Calculated properties

NaH2PO4 [No. 43] by MACE-MPA-0 (machine-learned potential) -> unit-cell volume 690.5 Å³, number of formula units Z 8
MgNiGeO4 [No. 62] by r2SCAN+U -> conventional cell volume (28 atoms) 302.7 Å³
Lu-Y compound LuY [No. 221] by SevenNet-l3i5 (machine-learned potential) -> cell volume (Z = 1) 62.31 Å³
AgBiSeF2 [No. 63] by DFT-PBEsol -> cell volume V 426.7 Å³, number of atoms in the cell 20
La-Pd-Au compound La3PdAu3 [No. 44] by DFT-r2SCAN -> conventional cell volume 367.1 Å³, number of formula units Z 2, volume per atom 26.22 Å³
Zr-V-Ni compound ZrVNi4 [No. 12] by PET-OMat-S (machine-learned potential) -> volume of the conventional unit cell 156.6 Å³, number of formula units Z 2, volume per atom 13.05 Å³
hafnium titanium vanadium nitride (HfTiVN3) [No. 156] by AM05 -> volume of the conventional unit cell (Z = 1) 58.69 Å³, volume per atom 9.782 Å³
magnesium yttrium lutetium oxide (MgYLuO4) [No. 107] by DFT-PBEsol -> unit-cell volume 160.8 Å³, number of atoms in the cell 14
chalcopyrite CdSnAs2 by DFT-PBEsol -> volume of the unit cell 447.1 Å³, number of atoms in the cell 16
zinc tin lead telluride (Zn4SnPbTe8) [No. 38] by DFT-r2SCAN -> cell volume V 912.8 Å³, number of formula units Z 2, volume per atom 32.60 Å³
rock-salt ScSe [No. 225] by r2SCAN+rVV10 -> cell volume V (8 atoms) 161.0 Å³
tetragonal KNbO3 by r2SCAN+D3(BJ)-ATM -> unit cell volume 64.36 Å³, number of formula units Z 1